Crystal & Space group & Functional & Unit cell volume [Å³] & Number of atoms in the cell \\
\hline
triclinic CuGaCl4 & P-1 & SevenNet-0+D3(BJ) (machine-learned potential) & 286.1 & 12 \\